Calculated properties

| Formula | Space group | Functional | Result |
|---|---|---|---|
| C26H32N2NiO2S4 | P-1 | r2SCAN+rVV10 | mean Bader effective charge QB of N -1.09 e; mean Bader effective charge QB of H 0.03 e; mean Bader effective charge QB of Ni 0.58 e; mean Bader effective charge QB of C 0.11 e; mean Bader effective charge QB of O -1.14 e; mean Bader effective charge QB of S 0.01 e |
| Mg2Al3TiS8 | R-3m | r2SCAN | mean Bader effective charge QB of Mg 1.68 e; mean Bader effective charge QB of Al 2.37 e; mean Bader effective charge QB of Ti 1.75 e; mean Bader effective charge QB of S -1.53 e |
| Ca3Ga4O9 | Cmm2, no. 35 | r2SCAN | mean Bader effective charge QB of Ca 1.62 e; mean Bader effective charge QB of Ga 1.88 e; mean Bader effective charge QB of O -1.38 e |
| C12H12Cl3NO2 | P-1 | r2SCAN+rVV10 | mean Bader effective charge QB of C 0.31 e; mean Bader effective charge QB of H 0.02 e; mean Bader effective charge QB of O -1.14 e; mean Bader effective charge QB of N -1.23 e; mean Bader effective charge QB of Cl -0.18 e |
| ErCoGa5 | P4/mmm, no. 123 | r2SCAN | mean Bader effective charge QB of Er 1.40 e; mean Bader effective charge QB of Co -0.57 e; mean Bader effective charge QB of Ga -0.17 e |
| BaY5Ag6 | Cmmm, no. 65 | r2SCAN | mean Bader effective charge QB of Ba 1.05 e; mean Bader effective charge QB of Y 1.58 e; mean Bader effective charge QB of Ag -1.49 e |
| Na3EuBr6 | R3, no. 146 | r2SCAN+rVV10 | mean Bader effective charge QB of Na 0.88 e; mean Bader effective charge QB of Eu 1.88 e; mean Bader effective charge QB of Br -0.75 e |
| SmMoO4F | P21/c, no. 14 | r2SCAN | mean Bader effective charge QB of Sm 2.35 e; mean Bader effective charge QB of Mo 2.77 e; mean Bader effective charge QB of O -1.08 e; mean Bader effective charge QB of F -0.80 e |
| (C8H14N2)Br2 | P-1, no. 2 | r2SCAN+rVV10 | mean Bader effective charge QB of C 0.04 e; mean Bader effective charge QB of H 0.24 e; mean Bader effective charge QB of N -1.13 e; mean Bader effective charge QB of Br -0.74 e |
| C10H14Cu2I2N4Se2 | P21/c, no. 14 | r2SCAN+rVV10 | mean Bader effective charge QB of Cu 0.39 e; mean Bader effective charge QB of C 0.46 e; mean Bader effective charge QB of N -1.33 e; mean Bader effective charge QB of H 0.09 e; mean Bader effective charge QB of Se -0.14 e; mean Bader effective charge QB of I -0.54 e |
| Li3CeSb2 | P-3m1, no. 164 | r2SCAN | mean Bader effective charge QB of Li 0.86 e; mean Bader effective charge QB of Ce 1.57 e; mean Bader effective charge QB of Sb -2.07 e |
| Al2RhC4O4Cl7 | P-1 | r2SCAN+rVV10 | mean Bader effective charge QB of Al 2.46 e; mean Bader effective charge QB of Rh 0.67 e; mean Bader effective charge QB of C 1.17 e; mean Bader effective charge QB of O -1.13 e; mean Bader effective charge QB of Cl -0.82 e |
| YMgPt2 | P4/mmm, no. 123 | r2SCAN | mean Bader effective charge QB of Y 1.75 e; mean Bader effective charge QB of Mg 1.61 e; mean Bader effective charge QB of Pt -1.68 e |
| La4Cu4O4SeS3 | P4mm, no. 99 | r2SCAN | mean Bader effective charge QB of La 2.04 e; mean Bader effective charge QB of Cu 0.41 e; mean Bader effective charge QB of O -1.34 e; mean Bader effective charge QB of Se -1.08 e; mean Bader effective charge QB of S -1.13 e |
| Sr2RhIrGa4 | Amm2, no. 38 | r2SCAN | mean Bader effective charge QB of Sr 1.37 e; mean Bader effective charge QB of Rh -1.22 e; mean Bader effective charge QB of Ir -1.56 e; mean Bader effective charge QB of Ga 0.01 e |
| Zn2FeV3O11 | P-1, no. 2 | r2SCAN+U | mean Bader effective charge QB of Zn 1.44 e; mean Bader effective charge QB of Fe 1.99 e; mean Bader effective charge QB of V 2.32 e; mean Bader effective charge QB of O -1.07 e |